DFT results

When AgAs2In3S2 (P-4m2) is calculated with r2SCAN+rVV10, the fully quasi-harmonic mean linear thermal expansivity at room temperature computed with r2SCAN is 3.7 ppm/°C, the fraction of the positive contribution to thermal expansion canceled by modes with negative Grüneisen parameters at room temperature (r2SCAN) is 55 %, the maximum directional CTE α_max (r2SCAN, 300 K) is 3.9 ppm/°C, the r²SCAN coefficient of thermal expansion along the direction of lowest expansion at room temperature is 3.1 ppm/°C and the lowest axial thermal expansion coefficient α_min at room temperature from r²SCAN with a dispersion correction is 3.1 ppm/°C.